Calculated properties

When PtSbSr (space group P-6m2) is calculated with r2SCAN+rVV10, the ΔE_hull is 12 meV/atom, the cohesive energy (E_coh) is 4.67 eV/atom, the DOS(E_F) is 0.58 per eV per atom, the unenhanced Sommerfeld coefficient γ is 4.08 mJ/(mol K²), the crystal density is 8.40 g/cm3 and the ΔE_f with SOC is -1.027 eV/atom. When HgBePO4 (space group Pna21) is calculated with r2SCAN meta-GGA, the ΔE_hull is 6 meV/atom, the cohesive energy (E_coh) is 4.88 eV/atom, the DOS(E_F) is 0.04 per eV per atom, the unenhanced Sommerfeld coefficient γ is 0.63 mJ/(mol K²), the crystal density is 5.93 g/cm3 and the ΔE_f with SOC is -2.160 eV/atom. We ran r2SCAN meta-GGA on TiVGeC (space group P63mc) and found that its ΔE_hull is 11 meV/atom, its cohesive energy (E_coh) is 5.92 eV/atom, its DOS(E_F) is 0.43 per eV per atom, its unenhanced Sommerfeld coefficient γ is 4.04 mJ/(mol K²) and its crystal density is 6.10 g/cm3. When PtSrZn2 (space group Pnma) is calculated with r2SCAN meta-GGA, the ΔE_hull is 0.0 meV/atom, the cohesive energy (E_coh) is 3.24 eV/atom, the DOS(E_F) is 0.35 per eV per atom, the unenhanced Sommerfeld coefficient γ is 3.32 mJ/(mol K²), the crystal density is 8.41 g/cm3 and the ΔE_f with SOC is -0.620 eV/atom.